Calculated properties

HISS predicts that SmMn<sub>2</sub>Sn<sub>2</sub> in I4/mmm, no. 139 (remark: another spin order may be lower) has a net moment of 6.05 μB per formula unit.

r2SCAN+rVV10 predicts that NaAu<sub>5</sub>Cd<sub>4</sub> in P4/mmm, no. 123 has a net moment of 0.00 μB per formula unit.

B1WC gives Gd3RbNa2S6 in C2/m (remark: another spin order may be lower) a net moment of 21.0 μB per formula unit.

HSE03 gives GdPd<sub>2</sub>Si<sub>2</sub> in I4/mmm, no. 139 (remark: other calculations of this phase find no net moment) a net moment of 7.09 μB per formula unit.

r2SCAN meta-GGA predicts that GdHfTa3C5 in Cm has a net moment of 0.00 μB per formula unit.

r2SCAN-L predicts that L12 VPd<sub>3</sub> (remark: other calculations of this phase find no net moment) has a net moment of 1.38 μB per formula unit.

r2SCAN meta-GGA predicts that KPrBi<sub>6</sub> in Fm-3m, no. 225 (remark: 4f moments left out) has a net moment of 0.00 μB per formula unit.

PBE+U predicts that Sr<sub>5</sub>Cr<sub>5</sub>O<sub>14</sub> in P-3m1, no. 164 has a net moment of 0.00 μB per formula unit.

LDA (VWN)+U predicts that NiGa<sub>2</sub>S<sub>4</sub> in P-3m1, no. 164 (remark: not the ground state) has a net moment of 2.00 μB per formula unit.

r2SCAN meta-GGA predicts that CaZnO<sub>2</sub> in R-3m, no. 166 has a net moment of 0.00 μB per formula unit.

HSE06 hybrid DFT predicts that Mn<sub>2</sub>FeSi<sub>3</sub> in Cmmm, no. 65 (remark: another spin order may be lower) has a net moment of 6.47 μB per formula unit.

DFT (PBE) predicts that ZrFeSi in Pnma, no. 62 has a net moment of 0.00 μB per formula unit.